Calculated properties

When monoclinic K4Na2Fe(HF2)3F6 [#3] is calculated with r²SCAN+U, the opposite-spin valence band edge below the VBM is 0.90 eV and the width of the fully spin-polarized energy window above the CBM is 2.93 eV.
We ran DFT-r2SCAN on Mo2Mn21C6 [Fm-3m] (remark: metallic, and in good metals electrons carry most of the heat) and found that its B/G is 1.34, its longitudinal wave speed c_L is 6.30 km/s, its transverse sound velocity is 3.85 km/s, its Debye-averaged speed of sound is 4.25 km/s, its θ_D is 578 K and its minimum lattice thermal conductivity is 1.6 W m-1 K-1.
We ran PBEsol+SOC on HfUN2 [P4/mmm] and found that its theoretical band gap is 0.00 eV.
When the alpha-PbO2-type germanium oxide(021) surface [#60] is calculated with DFT-r2SCAN, the surface energy per unit area is 1.29 J/m^2.
When Sc2Ir3Si5 [Ibam] is calculated with DFT-r2SCAN, the N_3d(E_F) of Sc in states/(eV·Sc atom) is 0.53, the N_5d(E_F) of Ir in states/(eV·Ir atom) is 0.25 and the N_3p(E_F) of Si in states/(eV·Si atom) is 0.22.
We ran r²SCAN+rVV10 on Y2Ti2O5Te2 [I4/mmm] and found that its exfoliation energy per unit area is 22.5 meV Å⁻², its E_exf is 30 meV per atom, its N(E_F) of the monolayer is 0.25 per eV per atom, its valence–conduction band overlap in the monolayer is 0.11 eV and its work function W of the 2D sheet is 5.69 eV.
When a H-site vacancy in triclinic C8H14ClGaN6S2 [#2] (site 2i at 0.22 0.23 0.76) is calculated with r²SCAN+rVV10 with HSE06 band edges, the 0–0 transition energy for hole capture starting from charge state -1 is 1.88 eV, the structural relaxation energy after a defect of charge -1 captures a hole is 0.37 eV, the average phonon energy ⟨ħω⟩ for hole trapping at a defect of charge -1 is 112 meV, the classical activation energy for non-radiative capture of a hole by the defect with charge -1 is 1.52 eV, the luminescence band maximum for radiative capture of a hole by the defect with charge -1 is 1.50 eV and the emission FWHM at 300 K for hole capture in charge state -1 is 0.49 eV.
When tetragonal RaSrCl4 [#123] is calculated with r²SCAN+rVV10, the Ra-site V_zz is -7.82 ×10²¹ V/m², the Ra quadrupolar asymmetry parameter η_Q is 0.00, the Sr-site V_zz is 1.00 ×10²¹ V/m², the Sr quadrupolar asymmetry parameter η_Q is 0.00, the size of the Sr NMR quadrupolar coupling C_Q is 7.41 MHz and the highest pure quadrupole resonance frequency of strontium is 1.23 MHz.
We ran DFT-r2SCAN on rhombohedral Ba2TiO3(TeO3) [#146] and found that its Te 5p orbital occupancy per atom is 1.8, its Te 5p-band center vs. VBM (occupied states) is -5.70 eV, its O 2p orbital occupancy per atom is 5.1 and its O 2p-band center vs. VBM (occupied states) is -3.20 eV.
When a neutral N-site vacancy (site 3 of 8) in monoclinic ordered In0.125Al0.875N [#6] (32-atom cell) is calculated with DFT-HSE06 (remark: doubtful: the moment doesn't fit the electron count, so bands are partly filled on this k-mesh), the theoretical maximum bandgap in the neighbourhood of the Fermi energy is 2.556 eV, the theoretical ε(lowest unoccupied) − ε(highest occupied) is 0.000 eV, the total spin magnetic moment of the cell is 0.750 μ_B and the maximum spin magnetic moment on a single atom is 0.044 μ_B.
We ran DFT-HSE06 on Mg2NaAlTe4 [I-42m] and found that its ΔH_f is -0.91 eV per atom.
When the (100) surface of MgZn2S3 [Cmc21] (17.4 Å film) is calculated with PBEsol+U (remark: doubtful: it includes the strain energy of another functional's geometry), the surface energy per unit area is 0.47 J/m^2.
We ran r²SCAN with HSE06 band edges on Si replacing Sb in double perovskite Ba2ScSbO6 (remark: further charges may be stable) and found that its FWHM at 300 K of the luminescence from electron capture by a centre of charge 0 is 0.70 eV.
We ran r²SCAN with HSE06 band edges on H in an interstitial position in orthorhombic SrCa(CO3)2 [#26] (in the growth that favours it most) and found that its ΔE_f(q = +1) with the Fermi energy at the VBM is -1.34 eV and its ΔE_f(q = -1) with the Fermi energy at the VBM is 5.32 eV.
We ran DFT-PBEsol on the (100) surface of Ti4VGa3 [I4/mcm] (10.0 Å film) and found that its work function φ is 4.00 eV.
We ran r²SCAN+U on triclinic Cr(PO4)F [#2] and found that its nearest-neighbour bond length d(P–O) is 1.52 angstrom, its nearest-neighbour bond length d(Cr–O) is 1.86 angstrom and its nearest-neighbour bond length d(Cr–F) is 1.91 angstrom.